Calculations on SrPd₂As₂ [No. 139] with DFT (r2SCAN) yield a unit cell volume (10 atoms) of 198.8 Å³ and a volume per atom of 19.88 Å³.

With DFT (r2SCAN), we obtain for LiAgRe₂O₈ [No. 82] a conventional cell volume of 318.7 Å³ and a number of formula units Z of 2.

With DFT (r2SCAN), we obtain for Sc₄MgGe₄ [No. 62] a unit-cell volume (36 atoms) of 692.3 Å³.

With DFT (r2SCAN), we obtain for LaPdAl2 [Cmcm] a unit cell volume (Z = 4) of 344.0 Å³.

Calculations on Ge₄S₃Te [No. 12] with DFT-PBEsol yield a volume of the conventional unit cell of 330.2 Å³, a number of atoms in the cell of 16 and a volume per atom of 20.64 Å³.

Calculations on ReNCl4 [I4] with r²SCAN+rVV10 yield a volume of the unit cell of 270.2 Å³ and a number of atoms in the cell of 12.

Calculations on cubic perovskite lead zirconate with DFT (LDA) yield a cell volume (5 atoms) of 69.35 Å³.

Calculations on AlBiO3 [C2/m] with WC yield a unit-cell volume (Z = 4) of 243.9 Å³.

With DFT-PBE, we obtain for antifluorite lithium telluride a unit cell volume (Z = 4) of 276.8 Å³ and a volume per atom of 23.06 Å³.

Calculations on AgIn₁₁(PF₆)₁₂ [No. 164] with DFT (r2SCAN) yield a volume of the unit cell of 1418 Å³ and a number of formula units Z of 1.

Calculations on Na₂BaU₂O₇ [No. 139] with r²SCAN+U yield a unit-cell volume (Z = 2) of 382.1 Å³.

Calculations on GaB₇N₈ [No. 44] with r²SCAN+D4 yield a unit cell volume (Z = 2) of 312.7 Å³ and a volume per atom of 9.773 Å³.